According to r2SCANh, Bi8Cd16Sb7PO48 (space group R3) has a unit cell volume (hexagonal axes) of 3238 Å³ and a number of formula units Z of 3.
According to r2SCAN+U, monoclinic Cl5 Mg4 N1 (space group C2/c) has a unit cell volume (40 atoms) of 745.2 Å³ and a volume per atom of 18.63 Å³.
According to SevenNet-l3i5 (machine-learned potential), hexagonal Co1 Ge1 W1 (space group P6₃mc) has a unit-cell volume of 81.95 Å³ and a number of atoms in the cell of 6.
At the optB88-vdW level, tetragonal Ac1 Na1 Pb2 S4 (space group I4/mmm) shows a unit cell volume of 428.5 Å³, a number of formula units Z of 2 and a volume per atom of 26.78 Å³.
At the hybrid DFT (HSE06) level, orthorhombic Hf1 Mo2 N2 Ti1 (space group Imma) shows a unit cell volume of 296.9 Å³ and a number of formula units Z of 4.
According to DFT-PBEsol, tetragonal F6 Li1 Mn1 V1 (space group P4₂nm) has a volume of the unit cell (Z = 2) of 206.1 Å³.
According to DFT-PBEsol, monoclinic In2 N4 Si1 Zn1 (space group Pm) has a conventional cell volume of 103.7 Å³ and a number of atoms in the cell of 8.
According to DFT (r2SCAN), Li3OF (space group R-3c) has a volume of the conventional unit cell (hexagonal axes) of 272.1 Å³ and a number of atoms in the cell of 30.
According to r2SCAN+rVV10, MFM-300(V(IV)) (C₁₆H₆O₁₀V₂) has a cell volume of 2672 Å³, a number of formula units Z of 4 and a volume per atom of 19.65 Å³.
At the PET-MAD-S 1.6 (machine-learned potential) level, pyrite PtP₂ shows a unit cell volume of 188.3 Å³, a number of atoms in the cell of 12 and a volume per atom of 15.69 Å³.
According to hybrid DFT (HSE06), orthorhombic La1 P1 S1 (space group Pnma) has a unit cell volume of 550.2 Å³ and a number of formula units Z of 8.
At the DFT (r2SCAN) level, cubic As3 Bi1 O6 (space group P4₃32) shows a volume of the conventional unit cell of 1372 Å³ and a number of formula units Z of 8.
At the DFT (r2SCAN) level, orthorhombic Rh1 Ta1 (space group Pnma) shows a unit cell volume (Z = 4) of 127.4 Å³.
At the DFT-PBEsol level, orthorhombic Ag2 Co1 Ge1 Se4 (space group Pmn2₁) (remark: not the ground state) shows a unit cell volume (Z = 2) of 372.4 Å³.
At the PET-OMat-S (machine-learned potential) level, beta-NiZn (space group Pm-3m) shows a cell volume V of 24.04 Å³, a number of formula units Z of 1 and a volume per atom of 12.02 Å³.
According to DFT (r2SCAN), Pb2BrCl3 (space group R3m) has a unit cell volume (hexagonal axes, 18 atoms) of 540.4 Å³.
At the MACE-MPA-0 (machine-learned potential) level, rhombohedral Pb4 Se1 Te3 (space group R-3m) shows a unit-cell volume (hexagonal axes) of 817.8 Å³ and a number of atoms in the cell of 24.
According to r2SCAN+rVV10, orthorhombic Al1 Hf3 N1 (space group Cmcm) has a cell volume of 329.8 Å³, a number of formula units Z of 4 and a volume per atom of 16.49 Å³.
According to SevenNet-0 (machine-learned potential), orthorhombic Ca2 Hf3 Ir4 Zr1 (space group C222) has a unit cell volume of 445.9 Å³, a number of atoms in the cell of 20 and a volume per atom of 22.29 Å³.
At the hybrid DFT (HSE06) level, La4BiS7 (space group P-4m2) shows a unit cell volume (Z = 1) of 287.1 Å³ and a volume per atom of 23.92 Å³.
According to PET-OMat-S (machine-learned potential), orthorhombic Ru5 Ta2 W1 (space group Fmm2) has a unit cell volume (Z = 4) of 486.7 Å³.
At the DFT-PBEsol level, tetragonal Ba1 S3 Sn2 (space group I4/mmm) shows a unit-cell volume of 321.0 Å³, a number of formula units Z of 2 and a volume per atom of 26.75 Å³.
According to r2SCAN+rVV10, CsCl-type YSb (space group Pm-3m) has a unit cell volume (Z = 1) of 54.24 Å³.
At the DFT (r2SCAN) level, cubic H3 Hg1 Rb1 (space group Pm-3m) shows a conventional cell volume of 71.94 Å³ and a number of atoms in the cell of 5.